Simulation summary

Formula; Space group; Case; Functional; Remark; Result
melt-quenched amorphous Ga13S30Sb50Si7; -; -; r2SCAN+rVV10; "a learned potential made the glass; the alloy has partly unmixed; this method failed its lab check; its conductivities tend to be low"; "Allen-Feldman thermal conductivity at 300 K 0.159 W/(m·K); thermal diffusivity a (T = 300 K) 0.118 mm²/s"
sulvanite Cu3NbS4; P-43m; W on Nb's site; r2SCAN with HSE06 band edges; -; "unpaired-spin count for q = +1 0.00; unpaired-spin count for q = 0 1; unpaired-spin count for q = -1 2"
ZrAg3RbS4; #215; -; r2SCAN+rVV10; -; "formation energy relative to the convex hull 93 meV/atom; cohesive energy (E_coh) 4.05 eV/atom; density 4.17 g/cm³"
Fe3Cr5; #65; -; r2SCAN meta-GGA; -; "distance between nearest iron atoms 2.45 Å; nearest-neighbour Cr–Fe distance 2.50 Å; distance between nearest chromium atoms 2.56 Å"